{"compound": "NaMgF3", "space_group": "Pnma", "method": "r2SCAN meta-GGA", "quadrupole coupling size (Mg) [MHz]": 0.594, "highest NQR line (Mg) [MHz]": 0.159}
{"compound": "GaGe₄La₂Ni₃", "space_group": "P4̄m2", "method": "r2SCAN meta-GGA", "quadrupole coupling size (Ga) [MHz]": 18.7, "highest NQR line (Ga) [MHz]": 9.34}
{"compound": "AlBaCeS₄", "space_group": "P2₁/m", "method": "r2SCAN+rVV10", "quadrupole coupling size (Al) [MHz]": 2.16, "highest NQR line (Al) [MHz]": 0.612}
{"compound": "gallium tantalate (GaTaO₄)", "space_group": "Pbcn", "method": "r2SCAN meta-GGA", "quadrupole coupling size (Ta) [MHz]": 664, "highest NQR line (Ta) [MHz]": 137}
{"compound": "Li6CrO5Br", "space_group": "I-4m2", "method": "r2SCAN+U", "quadrupole coupling size (Br) [MHz]": 2.98, "highest NQR line (Br) [MHz]": 1.49}
{"compound": "Cs2TeI4Cl2", "space_group": "I4/mmm", "method": "r2SCAN+rVV10", "quadrupole coupling size (Cl) [MHz]": 34.0, "highest NQR line (Cl) [MHz]": 17.0}
{"compound": "AsGeNi₆", "space_group": "P4/mmm", "method": "r2SCAN meta-GGA", "quadrupole coupling size (As) [MHz]": 7.96, "highest NQR line (As) [MHz]": 3.98}
{"compound": "InMg₃Pd", "space_group": "C2/m", "method": "r2SCAN meta-GGA", "quadrupole coupling size (In) [MHz]": 75.1, "highest NQR line (In) [MHz]": 11.7}
{"compound": "Mg2Pd2Au7", "space_group": "Immm", "method": "r2SCAN meta-GGA", "quadrupole coupling size (Pd) [MHz]": 62.6, "highest NQR line (Pd) [MHz]": 17.8}
{"compound": "CrSe₈V₃", "space_group": "R3̄m", "method": "r2SCAN+rVV10", "quadrupole coupling size (V) [MHz]": 4.73, "highest NQR line (V) [MHz]": 0.959}
{"compound": "RuTi₂V₂", "space_group": "I4/mmm", "method": "r2SCAN meta-GGA", "quadrupole coupling size (V) [MHz]": 2.38, "highest NQR line (V) [MHz]": 0.491, "field gradient Vzz (Ru) [×10²¹ V/m²]": -2.98, "field gradient's asymmetry (Ru)": 0.38, "quadrupole coupling size (Ru) [MHz]": 33.1, "highest NQR line (Ru) [MHz]": 9.67}
{"compound": "cobalt sulfarsenide (CoAsS)", "space_group": "Pca2₁", "method": "r2SCAN meta-GGA", "quadrupole coupling size (As) [MHz]": 187, "highest NQR line (As) [MHz]": 93.8, "field gradient Vzz (S) [×10²¹ V/m²]": 6.91, "field gradient's asymmetry (S)": 0.11, "quadrupole coupling size (S) [MHz]": 11.6, "highest NQR line (S) [MHz]": 5.81}
{"compound": "SrLaNi2Sn4", "space_group": "Amm2", "method": "r2SCAN meta-GGA", "quadrupole coupling size (La) [MHz]": 23.4, "highest NQR line (La) [MHz]": 4.75}
{"compound": "scandium oxyfluoride (ScOF)", "space_group": "Pmmn", "method": "r2SCAN+rVV10", "quadrupole coupling size (O) [MHz]": 0.510, "highest NQR line (O) [MHz]": 0.137, "field gradient Vzz (F) [×10²¹ V/m²]": 1.71, "field gradient's asymmetry (F)": 0.96}
{"compound": "AgBaIn₄Pd₂", "space_group": "R3̄m", "method": "r2SCAN meta-GGA", "quadrupole coupling size (Pd) [MHz]": 18.0, "highest NQR line (Pd) [MHz]": 5.39, "field gradient Vzz (Ag) [×10²¹ V/m²]": -1.20, "field gradient's asymmetry (Ag)": 0.00}
{"compound": "ordered CaZr₀.₅Ti₀.₅N₂", "space_group": "P2/m", "method": "r2SCAN meta-GGA", "quadrupole coupling size (Ti) [MHz]": 6.76, "highest NQR line (Ti) [MHz]": 1.32}
{"compound": "F₆NaPtRb", "space_group": "P312", "method": "r2SCAN meta-GGA", "quadrupole coupling size (Na) [MHz]": 1.89, "highest NQR line (Na) [MHz]": 0.946, "field gradient Vzz (F) [×10²¹ V/m²]": 21.1, "field gradient's asymmetry (F)": 0.07}
{"compound": "NO₂Ti₆", "space_group": "P3̄1m", "method": "r2SCAN meta-GGA", "quadrupole coupling size (O) [MHz]": 0.368, "highest NQR line (O) [MHz]": 0.110, "field gradient Vzz (N) [×10²¹ V/m²]": -0.37, "field gradient's asymmetry (N)": 0.00, "quadrupole coupling size (N) [MHz]": 0.184, "highest NQR line (N) [MHz]": 0.138}
{"compound": "Ag₈CaZn₂", "space_group": "C2/m", "method": "r2SCAN meta-GGA", "quadrupole coupling size (Zn) [MHz]": 4.94, "highest NQR line (Zn) [MHz]": 1.45}
{"compound": "CrF₅Sc", "space_group": "P2₁/c", "method": "r2SCAN+U", "quadrupole coupling size (Cr) [MHz]": 4.54, "highest NQR line (Cr) [MHz]": 2.38}
{"compound": "barium titanate (BaTiO₃)", "space_group": "P2₁/m", "method": "r2SCAN meta-GGA", "quadrupole coupling size (Ti) [MHz]": 18.8, "highest NQR line (Ti) [MHz]": 3.94}
{"compound": "Ba₃Cr₂S₆", "space_group": "R3̄c", "method": "r2SCAN meta-GGA", "quadrupole coupling size (S) [MHz]": 9.37, "highest NQR line (S) [MHz]": 4.77}
{"compound": "CaIrO₈Ti₂", "space_group": "Cmmm", "method": "r2SCAN meta-GGA", "quadrupole coupling size (Ti) [MHz]": 24.3, "highest NQR line (Ti) [MHz]": 4.75}
{"compound": "MgO₆TeZn₂", "space_group": "C2/c", "method": "r2SCAN meta-GGA", "quadrupole coupling size (Zn) [MHz]": 8.29, "highest NQR line (Zn) [MHz]": 2.24, "field gradient Vzz (Te) [×10²¹ V/m²]": -7.26, "field gradient's asymmetry (Te)": 0.14}